Computed values

Na4Be(NH2)6 in Fdd2
functional: r²SCAN
volume of the conventional unit cell (184 atoms): 1682 Å³
volume per atom: 9.140 Å³

G-La2Si2O7
functional: r²SCAN
volume of the conventional unit cell (44 atoms): 631.4 Å³

SrCoReO6 in P4/nmm
functional: r2SCAN+U
volume of the conventional unit cell (18 atoms): 232.6 Å³
volume per atom: 12.92 Å³

Pb4Sn2TaSbO13 in C2
functional: r2SCANh
volume of the conventional unit cell: 1188 Å³
number of formula units Z: 4

SnSiGeN4 in P2_1/m
functional: GGA-PBEsol
volume of the conventional unit cell (Z = 2): 181.9 Å³

HfNb2Ga2 in P4/mbm
functional: GGA-PBEsol
volume of the conventional unit cell (10 atoms): 170.5 Å³

Pd5Cu2Sb in I4/mmm
functional: PET-OMat-S (machine-learned potential)
volume of the conventional unit cell (Z = 2): 241.0 Å³

B1 PbSe
functional: GGA-PBE
volume of the conventional unit cell: 240.1 Å³
number of atoms in the cell: 8
volume per atom: 30.01 Å³

Ni2SeO in Fmmm
functional: r2SCAN+rVV10
volume of the conventional unit cell (32 atoms): 434.3 Å³

Mg2SeS in P-4m2
functional: SCAN
volume of the conventional unit cell (4 atoms): 97.32 Å³

Mn4GeC2As in P-6m2
functional: r²SCAN
remark: doubtful
volume of the conventional unit cell: 91.46 Å³
number of formula units Z: 1

AuPdSn in Imm2
functional: HISS+SOC
remark: doubtful: it relaxed to a cell whose proportions differ from the given one's by over 8%
volume of the conventional unit cell: 115.6 Å³
number of atoms in the cell: 6

YTaO4 in C2/c
functional: GGA-PBEsol
volume of the conventional unit cell (Z = 8): 1044 Å³

ZnTe in F-43m
functional: GGA-PBE
volume of the conventional unit cell: 236.0 Å³
number of atoms in the cell: 8

LaCoAuGe2 in I-4m2
functional: r²SCAN
volume of the conventional unit cell (Z = 2): 192.9 Å³

FePt2Ni4 in C2/m
functional: r²SCAN
volume of the conventional unit cell (Z = 2): 173.2 Å³
volume per atom: 12.37 Å³

Ni5B2 in C2/c
functional: r²SCAN
volume of the conventional unit cell: 253.4 Å³
number of formula units Z: 4

VRe in Pm-3m
functional: r²SCAN
volume of the conventional unit cell: 27.58 Å³
number of atoms in the cell: 2

Lu2Ni21B6 in Fm-3m
functional: r²SCAN
volume of the conventional unit cell: 1170 Å³
number of formula units Z: 4
volume per atom: 10.09 Å³

LaMnGeO in P4/nmm
functional: r²SCAN
volume of the conventional unit cell (Z = 2): 153.8 Å³
volume per atom: 19.23 Å³

LiAg3Al4O8 in C2
functional: GGA-PBEsol
volume of the conventional unit cell (32 atoms): 396.3 Å³

Mg2YPd2 in I4/mmm
functional: HSE
volume of the conventional unit cell (Z = 2): 202.9 Å³
volume per atom: 20.29 Å³

Pd2Si in P-62m
functional: GGA-PBEsol
volume of the conventional unit cell (9 atoms): 124.9 Å³

Ti2Fe in I4/mmm
functional: CHGNet 0.3.0 (machine-learned potential)
volume of the conventional unit cell: 86.86 Å³
number of atoms in the cell: 6